Simulation summary

* Co7(TeO3)4Br6 (space group C2/c): r2SCAN+U pressure derivative of the band gap -58.3 meV/GPa, calculated change in band gap per unit volumetric strain 1.83 eV, calculated V(∂E_g^dir/∂V) 1.65 eV, d ln μ/d ln V of the magnetic moment μ 0.05, K 31.4 GPa
* ErCoSi (space group Pnma): r2SCAN rigidity modulus 68 GPa, Young modulus 168 GPa
* Mn₂Rh₅SiB₂ (space group P4/mbm): r2SCAN orbital-resolved DOS at E_F for Mn 3d (eV⁻¹ per Mn atom) 0.071, orbital-resolved DOS at E_F for Rh 4d (eV⁻¹ per Rh atom) 0.27, orbital-resolved DOS at E_F for Si 3p (eV⁻¹ per Si atom) 0.069, orbital-resolved DOS at E_F for B 2p (eV⁻¹ per B atom) 0.065
* Tl₂WOF₅ (space group I4mm): r2SCAN+U+rVV10 E_hull 7 meV per atom, calculated density 7.41 g/cc
* Sr2V2O7 (space group C2/m), Eu on Sr's site, in the growth that favours it most: r2SCAN with HSE06 band edges ΔE_f(q = +2) with the Fermi energy at the VBM -2.06 eV, ΔE_f(q = +1) with the Fermi energy at the VBM -2.48 eV, ΔE_f(q = 0) with the Fermi energy at the VBM 0.38 eV
* Mg₂SnSiP₄ (space group I4̄), point defect Li_{Mg}, site 2c at 0 0.5 0.25: r2SCAN with HSE06 band edges (remark: further charges may be stable) number of unpaired electrons (q = 0) 1, number of unpaired electrons (q = -1) 0.00
* Rb₃USe₄ (space group P2/c): r2SCAN+rVV10 minimum U–Se interatomic distance 2.69 Å, minimum Rb–Se interatomic distance 3.28 Å
* (001) C₂H₈Cl₂CuN₄ surface (space group C2/c), NCl-terminated, with Cu beneath: r2SCAN+rVV10 surface energy per unit area 0.25 J/m^2
* Ti3Zn2Ga (space group P4/mmm): PET-OMat-S (machine-learned potential) shear modulus (VRH average) 44.80 GPa, E_VRH 118.0 GPa, C11 133.2 GPa, C12 90.94 GPa, C13 94.55 GPa, C33 137.4 GPa
* CoRhF₆ (space group P1̄): r2SCAN+U rigidity modulus 30.3 GPa, Young modulus 72.2 GPa, ν 0.19, calculated density 4.72 g/cc, K 36.0 GPa, universal anisotropy index (5G_V/G_R + K_V/K_R − 6) 2.8
* Ir₃Sn₃Ge₄ (space group Im3̄m): HSE06 calculated energy gap 0.00 eV
* Ba₃ReO₅Cl₂ (space group Cmcm): r2SCAN V/N 21.2 Å^3/atom